| Compound | Symmetry | Method | r2SCAN vibrational entropy at 298 K [J/(mol K)] | Highest zone-centre mode frequency from r²SCAN, neglecting LO–TO splitting [1/cm] | Largest imaginary phonon frequency (r2SCAN, given as negative, 0 if none) [1/cm] | Lowest zone-centre optical mode frequency calculated with r2SCAN (negative if imaginary) [1/cm] | First moment of the normalized r2SCAN phonon density of states [1/cm] | Phonon zero-point energy computed with the r2SCAN functional [meV/atom] |
|---|---|---|---|---|---|---|---|---|
| IrGe | Pnma | r2SCAN, harmonic | 71.8 | 263 | 0 | 68 | 155 | 28.8 |
| eta-Cu$_{3}$OTi$_{3}$ | - | r2SCAN, harmonic | 185.5 | 509 | 0 | 97 | 233 | 43.3 |
| Ga$_{3}$NiY$_{4}$ | Pmm2 | r2SCAN, harmonic | 312.8 | 204 | 0 | 54 | 127 | 23.7 |
| Co$_{3}$GaNb$_{2}$ | P6$_{3}$/mmc | r2SCAN, harmonic | 175.8 | 346 | 0 | 90 | 191 | 35.5 |